Computed values

Crystal  Space group  Theory  Result
cubic Cr$_4$GeS$_8$  F$\bar{4}$3m  r2SCAN  mean on site force constant (Cr) 194 N/m; mean on site force constant (Ge) 200 N/m; mean on site force constant (S) 150 N/m
orthorhombic AsRb$_3$Se$_4$  Pnma  r2SCAN+rVV10  mean on site force constant (Rb) 28 N/m; mean on site force constant (As) 253 N/m; mean on site force constant (Se) 89 N/m
monoclinic F$_7$LaSn  P2$_1$/c  r2SCAN  mean on site force constant (La) 227 N/m; mean on site force constant (Sn) 572 N/m; mean on site force constant (F) 119 N/m